Compound; Symmetry; Method; Wavelength (dip in reflectance) [nm]; Reflectance (dip in reflectance) [%]
Cu1 O6 Rh1 Sr2; I4/m, #87; r²SCAN; 470; 13
Ba2 Pd2 Pt1; Immm, #71; r²SCAN; 570; 42
Cu3Au-type MnNi3; -; r²SCAN; 700; 46
Ca1 La1 Ru2 Si2; P4mm, #99; r²SCAN; 400; 35